Simulation summary

Task: estimate the r2SCAN+rVV10 result for amorphous Hf54La46 oxynitride with 33% N (remark: a learned potential made the glass).
Answer: density d 7.80 g/cm3

Task: estimate the DFT (PBEsol) result for In5PAs2Sb2 (C2/m, #12) ([001], [010] shear strain component = +2.25%).
Answer: density of states N(E) averaged over approximately EF ± 0.2 eV 0.493 states/eV per atom, energy difference ΔE with respect to the unstrained lattice 1.178 meV atom⁻¹ and shear stress 0.684 GPa

Q: What does DD-RSH-CAM give for a nitrogen interstitial in Hf2(CN2)N2 (P-3m1, #164) (remark: further charges may be stable)?
A: The transition level ε(0/-) measured from the VBM is 1.51 eV, the transition level ε(0/-) measured down from the CBM is 2.48 eV, the transition level ε(-/2-) measured from the VBM is 2.59 eV, the transition level ε(-/2-) measured down from the CBM is 1.40 eV, the transition level ε(2-/3-) measured from the VBM is 2.94 eV and the transition level ε(2-/3-) measured down from the CBM is 1.04 eV.

Q: What does DFT (PBEsol) give for wolframite-type InTaO4?
A: The theoretical Eg^dir is 3.84 eV.